Simulation summary

BeMnS2 (I-42d) was studied in LDA, where its volume of the unit cell (16 atoms) equals 254.1 Å³.
Within PBE+U, FeO18Pb2Ta6 (Cm) is found to have a volume of the unit cell (Z = 2) of 765.2 Å³.